Q: What does r2SCAN+U+rVV10 give for BiNi3O6 (#5)?
A: The net magnetic moment is 1.0 μB per formula unit.

Task: estimate the PBE result for Fe3Sn (#221).
Answer: net magnetic moment 6.97 μB per formula unit

Task: estimate the r²SCAN result for CsAg2F5 (I41md).
Answer: net magnetic moment 0.00 μB per formula unit

Q: What does PBE give for HFeSe2 (#2)?
A: The net magnetic moment is 0.00 μB per formula unit.